DFT results

Co4SnSe8 in F-43m by r²SCAN shifted to the HSE06 gap → zero-frequency electronic refractive index 4.59, clamped-ion dielectric permittivity ε(∞) 21.1, real refractive index (589 nm) 2.96, direct absorption edge (α = 1 μm⁻¹) 0.50 eV, calculated absorption onset energy minus bandgap 0.05 eV, direct absorption edge (α = 10 μm⁻¹) 0.81 eV
LiAsF6·H2O in Imma by DFT-r2SCAN → C11 50.0 GPa, C12 17.7 GPa, C13 11.0 GPa, C22 66.2 GPa, C23 13.5 GPa, C33 34.6 GPa
PrAlGe in I4_1md by DFT-r2SCAN → intraband plasma frequency 1.24 eV, rms band velocity at the Fermi level 5.10 ×10⁵ m/s, λ × ρ0 177 ×10⁻¹⁶ Ω m², minimum plasma frequency 0.97 eV, maximum plasma energy ħω_p 1.35 eV, product of resistivity and electron mean free path along the most favourable axis 155 ×10⁻¹⁶ Ω m²
Au3Al in P4/mmm by DFT-r2SCAN → wavenumber of the lowest-lying optical phonon at the Brillouin zone centre (negative if imaginary) 31.78 1/cm
eulytine-type Bi4Ge3O12(110) on cubic Bi4Si3O12(110) by r²SCAN+rVV10 → work of separation W_sep 1.23 J m⁻², shortest interatomic distance across the interface 2.17 Å, interface dipole potential 0.07 eV
Fe14O21·2H2O in C2 by r²SCAN+U+rVV10 → mass per unit volume 4.70 g/cm^3, formation energy with respect to competing phases 53 meV per atom
LiAlS2 in I-42d by evGW0 → calculated band gap 5.82 eV
Sr2Zn3Ga4Al in P-4m2 by DFT-r2SCAN → electron occupation of the 3d subshell per zinc atom 9.9, Zn 3d-band center vs. EF (occupied states) -7.51 eV, electron occupation of the 4s subshell per gallium atom 1.4, Ga 4s-band center vs. EF (occupied states) -6.26 eV, electron occupation of the 4p subshell per gallium atom 2.9, Ga 4p-band center vs. EF (occupied states) -2.55 eV
Ag5CdCl12 in P-1 by r²SCAN+rVV10 → Vzz at the Cd nucleus 10.3 ×10²¹ V/m², Cd-site field-gradient asymmetry parameter 0.24
Y3CoO6 in Cmc2_1 by r²SCAN, with HSE06's ε∞ → maximum phonon frequency ω_max at Γ (with NAC) 711 1/cm
Na2CePuS4 in P2/m by DFT-r2SCAN → distance between the nearest plutonium and sulfur atoms 2.82 Å, distance between the nearest cerium and sulfur atoms 2.85 Å, distance between the nearest sodium and sulfur atoms 2.95 Å
TaTe4 in P4/ncc, at 600 K by r²SCAN+rVV10 → median speed of heat-carrying phonons along the lowest-κ direction 1.3 km s⁻¹, κ-weighted median phonon lifetime for transport along the least conductive direction 15 ps
In5Ga2P3As4 in R3m by DFT (LDA) (remark: doubtful: it includes the strain energy of another functional's geometry) → E_f -0.21 eV per atom
TaNi6Al in P4/mmm by DFT-PBEsol → calculated band gap 0.00 eV
InGaZnO4 in P2/m, fluorine interstitial (F_i), an ordered alloy by DFT-HSE06 (remark: F_i can rearrange into a lower defect; shallow levels aren't counted) → max. stable charge state 2 e, lowest stable charge state q_min -1 e
Mg4Ir2GaSi in P-6m2 by DFT-r2SCAN → Ir 5d projected DOS at the Fermi level (states/eV per Ir atom) 0.52, Ga 4s projected DOS at the Fermi level (states/eV per Ga atom) 0.074, Ga 4p projected DOS at the Fermi level (states/eV per Ga atom) 0.88, Si 3p projected DOS at the Fermi level (states/eV per Si atom) 0.58
BaSrAsH in P6_3mc by r²SCAN+rVV10 → electron effective mass in the ab plane 1.3 m_e, effective electron mass in the c direction 4.8 m_e
GeTaS2 in P6_3/mmc by DFT-r2SCAN → spectral position of the reflectivity minimum 460 nm, minimum reflectance of the dip 35 %
CdZn2HgSeTe3 in Cm, +1% biaxial strain in the (001) plane by DFT-PBEsol → total energy per atom referenced to zero strain 0.927 meV per atom, average in-plane normal stress (+ tensile, − compressive) 0.500 GPa
GaAl3N4 in Cm by DFT-r2SCAN → cell parameter a 11.44 Å, lattice constant b 3.125 Å, lattice parameter c 5.410 Å, mass per unit volume 4.029 g/cm^3, average distance from each atom to its closest neighbor 1.894 Å, β angle of the conventional unit cell 118.2 °
Tl3TaS4 in I-43m by DFT-HSE06 → clamped-ion dielectric permittivity ε(∞) 6.20, RI 2.49, refractive index anisotropy (Δn) 0.000, normal-incidence reflectance below the band gap 0.182, electronic polarizability 33.9 Å³ per formula unit
LuSF in R-3m, at 300 K by DFT-r2SCAN → lattice component of thermal conductivity (κl) 5.7 W/m-K, isotope-pure lattice thermal conductivity (LTC) 5.7 W/m-K, polycrystalline lattice thermal conductivity (100 nm grain size) 3.8 W/m-K, lattice thermal diffusivity 2.8 mm²/s, volumetric heat capacity at constant volume 2.03 MJ/(m³ K), heat-capacity-weighted relative anharmonic linewidth (% of phonon frequency) 3.3
MoSi2N4 monolayer contacted by TaS2 by r²SCAN+rVV10 → Wad (unrelaxed) 0.322 J m⁻², equilibrium interlayer distance deq 3.297 Å, contact work function 6.135 eV, vacuum level with the sheet relative to that without it -0.682 eV
LaBiGa2O6 in Cmc2_1 by DD-RSH-CAM with spin-orbit coupling → calculated smallest vertical gap relative to the band gap Eg, both from DD-RSH-CAM 0.13 eV
RbCrV2O7 in P2/c, at 300 K by r²SCAN+U → median speed of heat-carrying phonons along the lowest-κ direction 1.4 km s⁻¹, κ-weighted median phonon lifetime for transport along the least conductive direction 16 ps
parkerite-type Rh3Bi2Se2 by DFT-r2SCAN → C11 137 GPa, C12 59.3 GPa, C13 35.7 GPa, C22 108 GPa, C23 33.0 GPa, C33 51.3 GPa
BaGa2GeO6 in C2/c by DFT-r2SCAN → electron effective mass at 4° from the c axis 0.33 m_e, conduction-band effective mass normal to that direction 0.42 m_e
CuTaTe2 in P21/m by DFT-r2SCAN → Vzz at the Cu nucleus 2.06 ×10²¹ V/m², Cu-site field-gradient asymmetry parameter 0.49, absolute value of eQV_zz/h at the copper nucleus 10.9 MHz, Cu NQR frequency ν_NQR (highest line) 5.68 MHz, Vzz at the Ta nucleus -5.81 ×10²¹ V/m², Ta-site field-gradient asymmetry parameter 0.78
BaH2At in Cm, neutral astatine self-interstitial (At_i), 32-atom cell by DFT-HSE06 (remark: doubtful: the cell, or its vacuum, may be too small for this result) → calculated widest band gap in the vicinity of the Fermi level 2.058 eV, calculated energy of the lowest unoccupied state relative to the highest occupied state 0.000 eV, total spin magnetic moment of the cell 0.000 μB, maximum site-projected spin moment 0.000 μB
In4Sn3PbTe4 in Pm by optB88-vdW (remark: doubtful: it includes the strain energy of another functional's geometry) → E_f -0.16 eV per atom
SrCuBi in P63/mmc, dilute Sn solute by r²SCAN+rVV10 (remark: it replaces Bi; with a chemical potential of -0.19 eV for the replaced atom) → enthalpy of solution from the pure element 0.12 eV
LuAuSi in F-43m, temperature: 300, bands: hse06, carriers: holes, doping: 19 by AMSET without the carriers' screening of phonons (r²SCAN's bands fitted to HSE06's, with spin-orbit coupling) → fraction of hole scattering due to polar phonons in the pure crystal at room temperature 62 %, polar optical phonon scattering rate of holes in the pure crystal at room temperature 3.2 per ps, AMSET electrical conductivity at room temperature for a hole concentration of 10¹⁹ cm⁻³ 767 S/cm, Seebeck coefficient calculated with AMSET at room temperature and a hole concentration of 10¹⁹ cm⁻³ 240 μV/K